Computed values

At the r2SCAN with HSE06 band edges level, a nitrogen-on-silicon antisite in orthorhombic LiSi2N3 (space group Cmc2_1) shows an unpaired-electron count n_unp at a net charge of +1 of 0.00, an unpaired-electron count n_unp at a net charge of 0 of 1, an unpaired-electron count n_unp at a net charge of -1 of 0.00, an unpaired-electron count n_unp at a net charge of -2 of 1 and an unpaired-electron count n_unp at a net charge of -3 of 0.00.
According to r2SCAN with HSE06 band edges, a boron vacancy defect in alpha-lanthanum metaborate (4e Wyckoff site, (x, y, z) = (0, 0.78, 0.25)) (remark: further charges may be stable) has an unpaired-electron count n_unp at a net charge of +3 of 0.00, an unpaired-electron count n_unp at a net charge of +2 of 1, an unpaired-electron count n_unp at a net charge of +1 of 0.00, an unpaired-electron count n_unp at a net charge of -2 of 1 and an unpaired-electron count n_unp at a net charge of -3 of 0.00.
According to r2SCAN with HSE06 band edges, fluorine incorporated on the oxygen sublattice in orthorhombic Sr2ZnPdO5 (space group Cmc2_1) (site at 0 0.36 0.68, multiplicity 4, Wyckoff letter a) has an unpaired-electron count n_unp at a net charge of +1 of 0.00 and an unpaired-electron count n_unp at a net charge of 0 of 1.
According to r2SCAN with HSE06 band edges, a rhodium vacancy defect in delafossite AgRhO2 (space group R-3m) has an unpaired-electron count n_unp at a net charge of 0 of 3, an unpaired-electron count n_unp at a net charge of -1 of 2, an unpaired-electron count n_unp at a net charge of -2 of 1 and an unpaired-electron count n_unp at a net charge of -3 of 0.00.